Pm-3m RuAl(111) on P63mc ZnS(0001)A [4H polytype] by r2SCAN+rVV10 → minimum interfacial distance 2.15 Å, interfacial dipole shift -0.35 eV
AgCuF4 [P21/c] by r2SCAN+U → maximum sphere-projected spin moment 0.78 μ_B, relative energy of the lowest-lying non-altermagnetic spin structure (lowest altermagnet taken as zero) -5.0 meV per magnetic atom